DFT results

BaTeO3 (Pm-3m) was studied in r2SCAN+rVV10, where its enthalpy of formation equals -1.96 eV/atom.
Within r2SCAN, elpasolite Cs2AgSbCl6 is found to have an enthalpy of formation of -1.52 eV/atom.
Y2Pb5Sn (P4/mmm) was studied in r2SCAN, where its enthalpy of formation equals -0.37 eV/atom.
Within r2SCAN, rhombohedral HfZrO2Se2 (#160) is found to have an enthalpy of formation of -2.60 eV/atom.
orthorhombic CrTiO3 (#65) was studied in r2SCAN+U, where its enthalpy of formation equals -2.67 eV/atom.
cubic U3SiN (#221) was studied in r2SCAN, where its enthalpy of formation equals -0.55 eV/atom.
Within r2SCAN, RbLiS2O7 (P1) (no spin) is found to have an enthalpy of formation of -1.78 eV/atom.
Within PBEsol, rhombohedral TiNbCN (#160) is found to have an enthalpy of formation of -1.21 eV/atom.